{"compound": "Be₂SeS", "space_group": "No. 65", "method": "GGA-PBEsol", "conventional cell volume [Å³]": 259.3, "number of formula units Z": 4}
{"compound": "ReRu₂Al₃Ge₂", "space_group": "No. 123", "method": "r²SCAN", "conventional cell volume (Z = 1) [Å³]": 111.0, "volume per atom [Å³]": 13.87}
{"compound": "Nd2MnReSn2", "space_group": "P-4m2", "method": "MACE-MPA-0 (machine-learned potential)", "conventional cell volume [Å³]": 146.2, "number of formula units Z": 1}
{"compound": "LaCuGa", "space_group": "No. 12", "method": "SevenNet-l3i5 (machine-learned potential)", "conventional cell volume [Å³]": 261.5, "number of atoms in the cell": 12}
{"compound": "TiZr₂Ge", "space_group": "No. 166", "method": "SevenNet-l3i5 (machine-learned potential)", "remark": "not the ground state", "conventional cell volume (hexagonal axes) [Å³]": 236.5, "number of formula units Z": 3}
{"compound": "L10 NiCu", "space_group": "P4/mmm", "method": "GGA-PBEsol", "conventional cell volume (2 atoms) [Å³]": 21.59}
{"compound": "gamma-GaSe", "method": "MACE-MPA-0+D3(BJ) (machine-learned potential)", "conventional cell volume (hexagonal axes, Z = 6) [Å³]": 295.0}
{"compound": "Be2Zn3Se2Te3", "space_group": "R3m", "method": "PET-OMAD-S (machine-learned potential)", "conventional cell volume (hexagonal axes) [Å³]": 702.8, "number of atoms in the cell": 30, "volume per atom [Å³]": 23.43}
{"compound": "Nb₂SSeTe₂", "space_group": "No. 156", "method": "rev-vdW-DF2", "conventional cell volume [Å³]": 142.0, "number of formula units Z": 1, "volume per atom [Å³]": 23.67}
{"compound": "MgCuGa", "space_group": "No. 62", "method": "r²SCAN", "conventional cell volume (Z = 4) [Å³]": 189.8}
{"compound": "NaAu₃Sn₄", "space_group": "No. 186", "method": "r²SCAN", "conventional cell volume (Z = 2) [Å³]": 383.8}
{"compound": "Sr₂Zn₄TlIn", "space_group": "No. 166", "method": "PET-OMAD-S (machine-learned potential)", "conventional cell volume (hexagonal axes, Z = 3) [Å³]": 530.3, "volume per atom [Å³]": 22.10}
{"compound": "LiV₃O₄", "space_group": "No. 139", "method": "r²SCAN+rVV10", "conventional cell volume (Z = 2) [Å³]": 144.5, "volume per atom [Å³]": 9.030}
{"compound": "Ni₆HfAl", "space_group": "No. 187", "method": "HSE", "conventional cell volume [Å³]": 94.85, "number of atoms in the cell": 8, "volume per atom [Å³]": 11.86}
{"compound": "AgNi", "space_group": "No. 221", "method": "PET-OMat-S (machine-learned potential)", "conventional cell volume (2 atoms) [Å³]": 28.26}
{"compound": "PdCuZn₂", "space_group": "No. 123", "method": "GGA-PBEsol", "conventional cell volume (Z = 1) [Å³]": 52.39, "volume per atom [Å³]": 13.10}
{"compound": "Y₄Co₃NiSn₂", "space_group": "No. 8", "method": "PET-OMat-S (machine-learned potential)", "conventional cell volume (Z = 2) [Å³]": 406.2, "volume per atom [Å³]": 20.31}
{"compound": "C₄H₆O₄", "space_group": "No. 14", "method": "r²SCAN+D3(BJ)", "conventional cell volume [Å³]": 255.5, "number of formula units Z": 2}
{"compound": "TaW₅", "space_group": "No. 65", "method": "r²SCAN", "conventional cell volume [Å³]": 194.2, "number of atoms in the cell": 12}
{"compound": "AlAu₃", "space_group": "No. 221", "method": "PET-OMat-S (machine-learned potential)", "conventional cell volume [Å³]": 69.06, "number of atoms in the cell": 4}
{"compound": "Mg₃AuN", "space_group": "No. 221", "method": "GGA-PBEsol", "conventional cell volume (5 atoms) [Å³]": 75.55}
{"compound": "Hg2HfCl6", "space_group": "C2/m", "method": "r²SCAN+rVV10", "conventional cell volume (18 atoms) [Å³]": 529.0}
{"compound": "Ti4Fe2O", "space_group": "Fd-3m", "method": "r²SCAN", "conventional cell volume [Å³]": 1449, "number of formula units Z": 16}
{"compound": "In₅AlSbPAs₄", "space_group": "No. 6", "method": "PET-OMat-S (machine-learned potential)", "conventional cell volume [Å³]": 348.3, "number of atoms in the cell": 12, "volume per atom [Å³]": 29.03}